DFT results

1. BaCrF5 (C2/c): r2SCAN+U electron density of states mass 7.5 m_e, effective density of conduction states at 300 K 5.1e+20 per cm³, distance to the next conduction band of its spin 1.00 eV, hole mass 37 m_e, hole density of states mass 21 m_e, effective density of valence states at 300 K 2.4e+21 per cm³